Calculated properties

Al2Cu3Pd [No. 70]
functional: DFT (r2SCAN)
energy above the ground-state hull: 58 meV/atom
atomization energy per atom: 4.21 eV atom⁻¹
electronic DOS g(E_F): 0.27 per eV per atom
bare Sommerfeld coefficient: 3.78 mJ/(mol K²)
ρ: 7.54 g/cm³

LaCr2Al20 [Fd-3m]
functional: DFT (r2SCAN)
energy above the ground-state hull: 4 meV/atom
atomization energy per atom: 3.75 eV atom⁻¹
electronic DOS g(E_F): 0.44 per eV per atom
bare Sommerfeld coefficient: 23.7 mJ/(mol K²)
ρ: 3.45 g/cm³

Ga2AuBa [No. 63]
functional: DFT (r2SCAN)
energy above the ground-state hull: 65 meV/atom
atomization energy per atom: 3.37 eV atom⁻¹
electronic DOS g(E_F): 0.40 per eV per atom
bare Sommerfeld coefficient: 3.76 mJ/(mol K²)
ρ: 7.92 g/cm³
formation enthalpy with spin-orbit coupling: -0.599 eV atom⁻¹

Hf6Ga2As [P-62m]
functional: DFT (r2SCAN)
energy above the ground-state hull: 34 meV/atom
atomization energy per atom: 5.81 eV atom⁻¹
electronic DOS g(E_F): 0.57 per eV per atom
bare Sommerfeld coefficient: 12.15 mJ/(mol K²)
ρ: 12.14 g/cm³
formation enthalpy with spin-orbit coupling: -0.617 eV atom⁻¹

Ta2ScC2 [No. 15]
functional: DFT (r2SCAN)
energy above the ground-state hull: 79 meV/atom
atomization energy per atom: 7.70 eV atom⁻¹
electronic DOS g(E_F): 0.37 per eV per atom
bare Sommerfeld coefficient: 4.35 mJ/(mol K²)
ρ: 10.54 g/cm³
formation enthalpy with spin-orbit coupling: -0.672 eV atom⁻¹

InCuRh2 [No. 123]
functional: DFT (r2SCAN)
energy above the ground-state hull: 75 meV/atom
atomization energy per atom: 4.49 eV atom⁻¹
electronic DOS g(E_F): 0.80 per eV per atom
bare Sommerfeld coefficient: 7.60 mJ/(mol K²)
ρ: 10.94 g/cm³

V4AgTe8 [No. 216]
functional: r²SCAN+rVV10
energy above the ground-state hull: 71 meV/atom
atomization energy per atom: 3.74 eV atom⁻¹
electronic DOS g(E_F): 0.24 per eV per atom
bare Sommerfeld coefficient: 7.4 mJ/(mol K²)
ρ: 6.53 g/cm³
formation enthalpy with spin-orbit coupling: -0.431 eV atom⁻¹

Al4Co2Mn [No. 166]
functional: DFT (r2SCAN)
energy above the ground-state hull: 21 meV/atom
atomization energy per atom: 4.28 eV atom⁻¹
electronic DOS g(E_F): 0.33 per eV per atom
bare Sommerfeld coefficient: 5.39 mJ/(mol K²)
ρ: 5.03 g/cm³

SrLaIn [P63/mmc]
functional: DFT (r2SCAN)
energy above the ground-state hull: 0.0 meV/atom
atomization energy per atom: 3.21 eV atom⁻¹
electronic DOS g(E_F): 0.12 per eV per atom
bare Sommerfeld coefficient: 0.81 mJ/(mol K²)
ρ: 5.44 g/cm³

GaAuBa [No. 198]
functional: DFT (r2SCAN)
energy above the ground-state hull: 0.0 meV/atom
atomization energy per atom: 3.50 eV atom⁻¹
electronic DOS g(E_F): 0.23 per eV per atom
bare Sommerfeld coefficient: 1.62 mJ/(mol K²)
ρ: 7.93 g/cm³
formation enthalpy with spin-orbit coupling: -0.756 eV atom⁻¹

Ni15Fe4Ta [No. 123]
functional: DFT (r2SCAN)
energy above the ground-state hull: 16 meV/atom
atomization energy per atom: 4.98 eV atom⁻¹
electronic DOS g(E_F): 0.56 per eV per atom
bare Sommerfeld coefficient: 26.6 mJ/(mol K²)
ρ: 9.61 g/cm³
formation enthalpy with spin-orbit coupling: -0.156 eV atom⁻¹

Nb2ZrSb [No. 63]
functional: DFT (r2SCAN)
energy above the ground-state hull: 4 meV/atom
atomization energy per atom: 5.74 eV atom⁻¹
electronic DOS g(E_F): 0.59 per eV per atom
bare Sommerfeld coefficient: 5.60 mJ/(mol K²)
ρ: 8.15 g/cm³
formation enthalpy with spin-orbit coupling: -0.466 eV atom⁻¹